First-principles data

We ran PBEsol+DMFT on NbO2 (Cmcm) and found that its electronic heat capacity coefficient γ is 5.874 mJ/(mol K²).
We ran PBEsol+DMFT on the (110) surface of Rh2NiAl (Fm-3m) (4.2 Å film) and found that its electronic heat capacity coefficient γ is 39.396 mJ/(mol K²).
We ran r²SCAN on LaPdSi₂Zn (I4̄m2, tetragonal) and found that its energy above hull is 0.0 meV/atom, its cohesive energy is 4.56 eV/atom, its states at Fermi level is 0.24 per eV per atom, its unenhanced Sommerfeld coefficient is 2.85 mJ/(mol K²) and its density is 6.69 g/cm³.
When AgAlLa₂Te₅ (Cmc2₁, orthorhombic) is calculated with r²SCAN+rVV10, the isochoric heat capacity (50 K) is 120.6 J/(mol K), the isochoric heat capacity (100 K) is 179.1 J/(mol K), the isochoric heat capacity (200 K) is 209.7 J/(mol K), the isochoric heat capacity (298 K) is 216.9 J/(mol K), the isochoric heat capacity (600 K) is 222.3 J/(mol K) and the isochoric heat capacity (1000 K) is 224.1 J/(mol K).
When tetragonal Al₃CePd is calculated with r²SCAN, the energy above hull is 0.0 meV/atom, the cohesive energy is 4.48 eV/atom, the states at Fermi level is 0.72 per eV per atom, the unenhanced Sommerfeld coefficient is 8.45 mJ/(mol K²) and the density is 5.46 g/cm³.
When CaMg₉Pt₂ (I4₁/amd, tetragonal) is calculated with r²SCAN, the energy above hull is 61 meV/atom, the cohesive energy is 2.79 eV/atom, the states at Fermi level is 0.56 per eV per atom, the unenhanced Sommerfeld coefficient is 15.8 mJ/(mol K²), the density is 4.20 g/cm³ and the formation energy with spin-orbit coupling is -0.374 eV/atom.
We ran r²SCAN on LiLa2HfS5 (Cmc21) and found that its energy above hull is 41 meV/atom, its cohesive energy is 5.52 eV/atom, its states at Fermi level is 0.19 per eV per atom, its unenhanced Sommerfeld coefficient is 4.05 mJ/(mol K²), its density is 5.39 g/cm³ and its formation energy with spin-orbit coupling is -2.124 eV/atom.
When Ba₂Br₂FH (P4̄m2, tetragonal) is calculated with r²SCAN+rVV10, the isochoric heat capacity (50 K) is 59.4 J/(mol K), the isochoric heat capacity (100 K) is 96.6 J/(mol K), the isochoric heat capacity (200 K) is 118.2 J/(mol K), the isochoric heat capacity (298 K) is 128.4 J/(mol K), the isochoric heat capacity (600 K) is 142.2 J/(mol K) and the isochoric heat capacity (1000 K) is 146.4 J/(mol K).